DFT results

Compound & System & Functional & Binding energy E$_b$ (Ca$_{Hf}$ (q = -2) + Y$_{Hf}$ (q = -1) -> (Ca$_{Hf}$-Y$_{Hf}$) (q = -3), > 0 is attractive) [eV] \\
\hline
baddeleyite-type HfO$_2$ & Y substitutional on Hf complexed with a Ca substitutional on Hf & r2SCAN & -0.38 \\